According to r²SCAN+U, CaCo2P4O14 [P1, #1] has an elastic stiffness C24 of -5.1 GPa, an elastic stiffness C25 of 8.1 GPa, an elastic stiffness C26 of 26.5 GPa, an elastic stiffness C34 of -17.2 GPa, an elastic stiffness C35 of -2.7 GPa and an elastic stiffness C36 of 5.0 GPa. At the r²SCAN+rVV10 level, Ga3Na2Sb3 [Pnma, #62] shows an elastic stiffness C11 of 49.3 GPa, an elastic stiffness C12 of 17.5 GPa, an elastic stiffness C13 of 17.9 GPa, an elastic stiffness C22 of 87.9 GPa, an elastic stiffness C23 of 29.2 GPa and an elastic stiffness C33 of 85.9 GPa. According to DFT-r2SCAN, Zn4CuIr3 [I4/mmm, #139] has an elastic stiffness C11 of 342 GPa, an elastic stiffness C12 of 93.5 GPa, an elastic stiffness C13 of 177 GPa, an elastic stiffness C33 of 253 GPa, an elastic stiffness C44 of 116 GPa and an elastic stiffness C66 of 38.9 GPa. According to DFT-r2SCAN, Zn3CaBa [Cmcm, #63] has an elastic stiffness C44 of 9.8 GPa, an elastic stiffness C55 of 8.6 GPa and an elastic stiffness C66 of 14.1 GPa. At the DFT-r2SCAN level, CoNb2P [P2_1/m, #11] shows an elastic stiffness C11 of 407 GPa, an elastic stiffness C12 of 152 GPa, an elastic stiffness C13 of 141 GPa, an elastic stiffness C22 of 359 GPa, an elastic stiffness C23 of 169 GPa and an elastic stiffness C33 of 338 GPa. At the DFT-r2SCAN level, AlGa2Cu8 [C2/m, #12] shows an elastic stiffness C44 of 92.1 GPa, an elastic stiffness C55 of 30.5 GPa, an elastic stiffness C66 of 86.3 GPa, an elastic stiffness C15 of -17.7 GPa, an elastic stiffness C25 of -2.1 GPa and an elastic stiffness C35 of 19.1 GPa. At the r²SCAN+rVV10 level, Y6SiTe3S2 [C2/m, #12] shows an elastic stiffness C46 of 23.1 GPa. At the DFT-r2SCAN level, Ga3ZnCu4La2 [P-4m2, #115] shows an elastic stiffness C11 of 155 GPa, an elastic stiffness C12 of 41.1 GPa, an elastic stiffness C13 of 78.0 GPa, an elastic stiffness C33 of 111 GPa, an elastic stiffness C44 of 29.4 GPa and an elastic stiffness C66 of 16.9 GPa. According to DFT-r2SCAN, Zn8Rh4Sr [I4/mmm, #139] has an elastic stiffness C11 of 211 GPa, an elastic stiffness C12 of 48.4 GPa, an elastic stiffness C13 of 78.2 GPa, an elastic stiffness C33 of 224 GPa, an elastic stiffness C44 of 50.1 GPa and an elastic stiffness C66 of 22.5 GPa. According to r²SCAN+U, Magnéli phase V8O15 has an elastic stiffness C45 of -1.1 GPa, an elastic stiffness C46 of 11.2 GPa and an elastic stiffness C56 of -18.6 GPa. According to r²SCAN+rVV10, ZnMg4Se5 [R3m, #160] has an elastic stiffness C11 of 84.3 GPa, an elastic stiffness C12 of 40.2 GPa, an elastic stiffness C13 of 35.1 GPa, an elastic stiffness C33 of 92.1 GPa, an elastic stiffness C44 of 15.5 GPa and an elastic stiffness C14 of -7.6 GPa. At the r²SCAN+rVV10 level, C13H13OP [Pc, #7] shows an elastic stiffness C44 of 4.8 GPa, an elastic stiffness C55 of 4.0 GPa, an elastic stiffness C66 of 5.8 GPa, an elastic stiffness C15 of 5.3 GPa, an elastic stiffness C25 of -0.9 GPa and an elastic stiffness C35 of -1.9 GPa. At the DFT-r2SCAN level, Ga2Ca3N4 [C2/m, #12] shows an elastic stiffness C11 of 197 GPa, an elastic stiffness C12 of 49.7 GPa, an elastic stiffness C13 of 62.8 GPa, an elastic stiffness C22 of 216 GPa, an elastic stiffness C23 of 54.6 GPa and an elastic stiffness C33 of 238 GPa. According to DFT-r2SCAN, SnCuAg2S4 [I-4, #82] has an elastic stiffness C16 of -0.6 GPa. According to DFT-r2SCAN, In3Au2CuSc3 [P-62m, #189] has an elastic stiffness C11 of 185 GPa, an elastic stiffness C12 of 64.8 GPa, an elastic stiffness C13 of 75.2 GPa, an elastic stiffness C33 of 129 GPa and an elastic stiffness C44 of 72.5 GPa. At the r²SCAN+U level, SrCaFeP2O8 [P-1, #2] shows an elastic stiffness C24 of -1.1 GPa, an elastic stiffness C25 of 3.2 GPa, an elastic stiffness C26 of 8.7 GPa, an elastic stiffness C34 of 13.0 GPa, an elastic stiffness C35 of 8.0 GPa and an elastic stiffness C36 of 2.9 GPa. At the r²SCAN+rVV10 level, GaInZnTe2Se2 [P1, #1] shows an elastic stiffness C45 of 0.0 GPa, an elastic stiffness C46 of 0.1 GPa and an elastic stiffness C56 of 0.0 GPa. At the DFT-r2SCAN level, PdPbLi4O6 [C2, #5] shows an elastic stiffness C11 of 205 GPa, an elastic stiffness C12 of 68.0 GPa, an elastic stiffness C13 of 45.8 GPa, an elastic stiffness C22 of 166 GPa, an elastic stiffness C23 of 38.6 GPa and an elastic stiffness C33 of 162 GPa. At the DFT-r2SCAN level, Ga4Cr [Im-3m, #229] shows an elastic stiffness C11 of 188 GPa, an elastic stiffness C12 of 57.4 GPa and an elastic stiffness C44 of 80.3 GPa. According to DFT-r2SCAN, Ti4CN3 [R-3m, #166] has an elastic stiffness C11 of 557 GPa, an elastic stiffness C12 of 149 GPa, an elastic stiffness C13 of 159 GPa, an elastic stiffness C33 of 543 GPa, an elastic stiffness C44 of 214 GPa and an elastic stiffness C14 of -15.4 GPa. At the DFT-r2SCAN level, Ca2Rh3P2 [C2/m] shows an elastic stiffness C44 of 47.8 GPa, an elastic stiffness C55 of 29.0 GPa, an elastic stiffness C66 of 42.2 GPa, an elastic stiffness C15 of -5.9 GPa, an elastic stiffness C25 of -3.8 GPa and an elastic stiffness C35 of 9.4 GPa. At the DFT-r2SCAN level, Co4Fe3Ge [P4/mmm, #123] shows an elastic stiffness C11 of 372 GPa, an elastic stiffness C12 of 84.0 GPa, an elastic stiffness C13 of 149 GPa, an elastic stiffness C33 of 295 GPa, an elastic stiffness C44 of 144 GPa and an elastic stiffness C66 of 75.1 GPa. At the DFT-r2SCAN level, Pt2PdAgO6 [Cmmm, #65] shows an elastic stiffness C11 of 348 GPa, an elastic stiffness C12 of 168 GPa, an elastic stiffness C13 of 123 GPa, an elastic stiffness C22 of 316 GPa, an elastic stiffness C23 of 158 GPa and an elastic stiffness C33 of 305 GPa. According to DFT-r2SCAN, NiNbZrSi2 [C2/m, #12] has an elastic stiffness C46 of 8.8 GPa. At the r²SCAN+U level, ScNi2AsO6 [R3, #146] shows an elastic stiffness C11 of 345 GPa, an elastic stiffness C12 of 150 GPa, an elastic stiffness C13 of 130 GPa, an elastic stiffness C33 of 324 GPa, an elastic stiffness C44 of 109 GPa and an elastic stiffness C14 of -3.4 GPa. At the r²SCAN+U level, Nb2CrSr3O9 [P-3m1, #164] shows an elastic stiffness C11 of 311 GPa, an elastic stiffness C12 of 110 GPa, an elastic stiffness C13 of 123 GPa, an elastic stiffness C33 of 300 GPa, an elastic stiffness C44 of 114 GPa and an elastic stiffness C14 of -17.9 GPa. At the DFT-r2SCAN level, ZnCo5Mn4 [P4/mmm, #123] shows an elastic stiffness C11 of 286 GPa, an elastic stiffness C12 of 142 GPa, an elastic stiffness C13 of 142 GPa, an elastic stiffness C33 of 266 GPa, an elastic stiffness C44 of 136 GPa and an elastic stiffness C66 of 147 GPa. At the r²SCAN+U level, TaFeO4 [Pnc2, #30] shows an elastic stiffness C44 of 84.7 GPa, an elastic stiffness C55 of 79.3 GPa and an elastic stiffness C66 of 109 GPa. According to DFT-r2SCAN, Mg4La3Ge4 [Immm, #71] has an elastic stiffness C11 of 125 GPa, an elastic stiffness C12 of 48.9 GPa, an elastic stiffness C13 of 25.0 GPa, an elastic stiffness C22 of 90.0 GPa, an elastic stiffness C23 of 30.4 GPa and an elastic stiffness C33 of 131 GPa. At the r²SCAN+U level, V2HfO6 [Cm, #8] shows an elastic stiffness C46 of 5.5 GPa. At the DFT-r2SCAN level, Ga2PdIrTi2 [P-6m2, #187] shows an elastic stiffness C11 of 311 GPa, an elastic stiffness C12 of 161 GPa, an elastic stiffness C13 of 105 GPa, an elastic stiffness C33 of 164 GPa and an elastic stiffness C44 of 27.5 GPa. According to r²SCAN+U, Ti7W6O30 [P1] has an elastic stiffness C45 of -1.6 GPa, an elastic stiffness C46 of 5.2 GPa and an elastic stiffness C56 of 3.7 GPa.